Computed values

Within r2SCAN, La2(SeO4)3 [R-3c] is found to have a heat capacity at constant volume (50 K) of 107 J/(mol K), a heat capacity at constant volume (100 K) of 180 J/(mol K), a heat capacity at constant volume (200 K) of 267 J/(mol K), a heat capacity at constant volume (298 K) of 316 J/(mol K), a heat capacity at constant volume (600 K) of 384 J/(mol K) and a heat capacity at constant volume (1000 K) of 408 J/(mol K).
KZn4P3 [R-3m] was studied in r²SCAN, harmonic, at constant volume, where its harmonic vibrational heat capacity at 298 K calculated with r2SCAN equals 184.8 J/(mol K).
In the lab, Co2B (I4/mcm) shows a Sommerfeld coefficient of 13.401 mJ/(mol K²). Co2B (dicobalt boride) [I4/mcm] was studied in PBEsol+DMFT, where its electronic specific-heat coefficient γ equals 32.91 mJ/(mol K²).
Within PBEsol+DMFT, NaFeP (101) [P4/nmm] (9.8 Å film) is found to have an electronic specific-heat coefficient γ of 13.209 mJ/(mol K²).
antiperovskite Mn3InN [Pm-3m] was studied in r2SCAN, where its ΔE_hull equals 0.0 meV atom⁻¹, its cohesion energy equals 3.71 eV atom⁻¹, its Fermi-level density of states equals 0.52 per eV per atom, its Sommerfeld parameter γ from the bare DOS at EF equals 6.15 mJ/(mol K²) and its density equals 7.09 g/cm³.
BaRu2O5 [R3m] was studied in PET-OMat, harmonic, on a structure that the potential relaxed and DFT didn't, where its upper-to-lower edge frequency ratio of the lowest phonon band gap (machine-learning potential, 1 if no gap) equals 1.03, its MLIP zero-point energy E_ZPE equals 58.7 meV atom⁻¹ and its S_vib (298 K, MLIP) equals 176.8 J/(mol K).
La2Ni4BiSb3 [P-4m2] was studied in r2SCAN, where its ΔE_hull equals 21 meV atom⁻¹, its cohesion energy equals 4.31 eV atom⁻¹, its Fermi-level density of states equals 0.46 per eV per atom, its Sommerfeld parameter γ from the bare DOS at EF equals 10.8 mJ/(mol K²), its density equals 8.72 g/cm³ and its formation enthalpy with spin-orbit coupling equals -0.654 eV atom⁻¹.
Within r²SCAN+rVV10, Cs2YbCl4 [I4/mmm] is found to have a heat capacity at constant volume (50 K) of 101.5 J/(mol K), a heat capacity at constant volume (100 K) of 142.1 J/(mol K), a heat capacity at constant volume (200 K) of 163.8 J/(mol K), a heat capacity at constant volume (298 K) of 169.4 J/(mol K), a heat capacity at constant volume (600 K) of 173.6 J/(mol K) and a heat capacity at constant volume (1000 K) of 174.3 J/(mol K).
Within PET-OMAD-S (machine-learned potential), Sc2SbTe [P4/mmm] is found to have a wavenumber of the lowest-lying optical phonon at the Brillouin zone centre (negative if imaginary) of 41.51 cm⁻¹, a coefficient of linear expansion at 300 K averaged over the three principal axes of 9.060 10⁻⁶/K, a linear thermal expansivity normal to the c-axis at 300 K of 9.220 10⁻⁶/K, a linear expansion coefficient α∥c at 300 K of 8.738 10⁻⁶/K, a Gruneisen gamma at 300 K of 1.180 and an isobaric heat capacity at 300 K of 96.00 J/(mol K).
Within a learned potential, harmonic, on a structure that the potential relaxed and DFT didn't, AlVO3 [R-3] is found to have an upper-to-lower edge frequency ratio of the lowest phonon band gap (machine-learning potential, 1 if no gap) of 1, a MLIP zero-point energy E_ZPE of 81.3 meV atom⁻¹ and a S_vib (298 K, MLIP) of 65.0 J/(mol K).
Within PBEsol+DMFT, Pd9Ni2Au [P4/mmm] is found to have an electronic specific-heat coefficient γ of 47.80 mJ/(mol K²).
Within r²SCAN+rVV10, LaPt4Bi12 [Im-3] is found to have a ΔE_hull of 81 meV atom⁻¹, a cohesion energy of 3.76 eV atom⁻¹, a Fermi-level density of states of 0.58 per eV per atom, a Sommerfeld parameter γ from the bare DOS at EF of 23.1 mJ/(mol K²), a density of 11.66 g/cm³ and a formation enthalpy with spin-orbit coupling of -0.203 eV atom⁻¹.
Bi12NbO20 [I23] was studied in r2SCAN, where its heat capacity at constant volume (50 K) equals 228 J/(mol K), its heat capacity at constant volume (100 K) equals 406 J/(mol K), its heat capacity at constant volume (200 K) equals 607 J/(mol K), its heat capacity at constant volume (298 K) equals 700 J/(mol K), its heat capacity at constant volume (600 K) equals 785 J/(mol K) and its heat capacity at constant volume (1000 K) equals 808 J/(mol K).
Within PBEsol+DMFT, Gd2CuO4 (gadolinium copper oxide) [I4/mmm] is found to have an electronic specific-heat coefficient γ of 3.353 mJ/(mol K²).
Within r2SCAN, RhPt8Al2 [C2/m] is found to have a ΔE_hull of 58 meV atom⁻¹, a cohesion energy of 5.76 eV atom⁻¹, a Fermi-level density of states of 0.86 per eV per atom, a Sommerfeld parameter γ from the bare DOS at EF of 22.2 mJ/(mol K²), a density of 17.5 g/cm³ and a formation enthalpy with spin-orbit coupling of -0.464 eV atom⁻¹.
Within r2SCAN, Tb2SnS5 [Pbam] is found to have a heat capacity at constant volume (50 K) of 48.0 J/(mol K), a heat capacity at constant volume (100 K) of 111.2 J/(mol K), a heat capacity at constant volume (200 K) of 166.4 J/(mol K), a heat capacity at constant volume (298 K) of 183.2 J/(mol K), a heat capacity at constant volume (600 K) of 195.2 J/(mol K) and a heat capacity at constant volume (1000 K) of 198.4 J/(mol K).
CaNi2Al2 [Fmmm] was studied in PBEsol+DMFT, where its electronic specific-heat coefficient γ equals 7.235 mJ/(mol K²).
Ta2Cr [P4/nmm] was studied in PBEsol+DMFT, where its electronic specific-heat coefficient γ equals 7.986 mJ/(mol K²).
Ga3Ge [I4/mmm] was studied in r2SCAN, where its ΔE_hull equals 237 meV atom⁻¹, its cohesion energy equals 2.86 eV atom⁻¹, its Fermi-level density of states equals 0.37 per eV per atom, its Sommerfeld parameter γ from the bare DOS at EF equals 3.48 mJ/(mol K²) and its density equals 6.40 g/cm³.
ZrTiMoMn3 [P63mc] (double counting: fixed, bands: pbesol, kelvin: 600) was studied in PBEsol+DMFT at 600 K with a fixed double counting, where its DMFT magnetic-ion character of the band-edge states (lesser of the two edge values, 0 if there is no gap or a broad band defines it) equals 0.00 % and its electronic heat capacity coefficient by DMFT equals 48 mJ/(mol K²).
Within r2SCAN, Y2Pt2Cu [Immm] is found to have a ΔE_hull of 61 meV atom⁻¹, a cohesion energy of 5.72 eV atom⁻¹, a Fermi-level density of states of 0.45 per eV per atom, a Sommerfeld parameter γ from the bare DOS at EF of 5.35 mJ/(mol K²), a density of 10.45 g/cm³ and a formation enthalpy with spin-orbit coupling of -1.007 eV atom⁻¹.
Within r2SCAN, glassy Zr–Si (61 at.% Zr and 39 at.% Si) (remark: a learned potential made the glass) is found to have a DOS(EF) of 0.64 per eV per atom and a band-structure Sommerfeld coefficient γ_band of 1.8 ×10⁻⁴ k_B/K per atom.
Within r²SCAN+rVV10, SiKBNaOx glass (Si:K:B:Na = 54:30:8:8) (remark: a learned potential made the glass) is found to have a vibrational entropy at 300 K of 2.32 k_B per atom and a zero-point vibrational energy of 89.6 meV atom⁻¹.
Within r2SCAN, Y2CoAu [Amm2] is found to have a ΔE_hull of 106 meV atom⁻¹, a cohesion energy of 4.55 eV atom⁻¹, a Fermi-level density of states of 0.61 per eV per atom, a Sommerfeld parameter γ from the bare DOS at EF of 5.80 mJ/(mol K²), a density of 8.04 g/cm³ and a formation enthalpy with spin-orbit coupling of -0.477 eV atom⁻¹.
Within r²SCAN+rVV10, Ba6SbP3 [P21/m] is found to have a vibrational entropy at 50 K of 88 J/(mol K), a vibrational entropy at 100 K of 204 J/(mol K), a vibrational entropy at 200 K of 356 J/(mol K), a vibrational entropy at 298 K of 451 J/(mol K), a vibrational entropy at 600 K of 623 J/(mol K) and a vibrational entropy at 1000 K of 750 J/(mol K).
A15 Mo3Ge was studied in PBEsol+DMFT, where its electronic specific-heat coefficient γ equals 5.400 mJ/(mol K²).
MnTa2Se5 [Cmcm] was studied in r²SCAN+rVV10, where its ΔE_hull equals 117 meV atom⁻¹, its cohesion energy equals 5.03 eV atom⁻¹, its Fermi-level density of states equals 0.26 per eV per atom, its Sommerfeld parameter γ from the bare DOS at EF equals 4.96 mJ/(mol K²), its density equals 7.28 g/cm³ and its formation enthalpy with spin-orbit coupling equals -0.816 eV atom⁻¹.
Within PBEsol+DMFT, Co3Rh [Pm-3m] (on the lattice of Ir3Rh) is found to have an electronic specific-heat coefficient γ of 228.96 mJ/(mol K²).
LiPd [P-6m2] was studied in r²SCAN, harmonic, where its r2SCAN ratio of the top to the bottom of the first phonon gap (1 if gapless) equals 1, its vibrational zero-point energy at the r²SCAN level equals 43.0 meV atom⁻¹ and its phonon entropy at 298 K calculated with r2SCAN equals 56.0 J/(mol K).
Within PBEsol+DMFT, CoIn (10-10) [P6/mmm] (10.4 Å film) is found to have an electronic specific-heat coefficient γ of 39.10 mJ/(mol K²).
SrIr5Ge3 [P63/m] was studied in PET-MAD, harmonic, at constant volume, on a structure that the potential relaxed and DFT didn't, where its constant-volume heat capacity CV at 298 K (MLIP, harmonic approximation) equals 213.3 J/(mol K).
TaFe3 [Fm-3m] was studied in r2SCAN, where its ΔE_hull equals 48 meV atom⁻¹, its cohesion energy equals 5.50 eV atom⁻¹, its Fermi-level density of states equals 0.58 per eV per atom, its Sommerfeld parameter γ from the bare DOS at EF equals 5.48 mJ/(mol K²), its density equals 11.18 g/cm³ and its formation enthalpy with spin-orbit coupling equals -0.022 eV atom⁻¹.